Calculated properties

CaAlTaO5 (C2/c), Ta vacancy, in the growth that favours it most | r²SCAN with HSE06 band edges | formation energy with Fermi level at valence band top (charge -5) 20.73 eV
AgPdO2 (P2/m), electrons | r²SCAN + spin-orbit coupling (remark: The undoped crystal's own electrons and holes change the coefficient by 10 μV/K or more up to 10¹⁸ per cm³ at 300 K, up to 10²⁰ at 600 K and up to 10²⁰ at 900 K, and the second set's often at heavier doping and lower temperature too. Those values hang on the gap, and on giving electrons and holes the same relaxation time. r2SCAN usually makes a gap too narrow. HSE06 gives these bands a gap of 1.23 eV) | Seebeck coefficient at 900 K (doping 1e+18 per cm³) -116 μV/K | Seebeck coefficient at 900 K (doping 1e+19 per cm³) -127 μV/K | Seebeck coefficient at 900 K (doping 1e+20 per cm³) -189 μV/K | Seebeck coefficient at 900 K (doping 1e+21 per cm³) -117 μV/K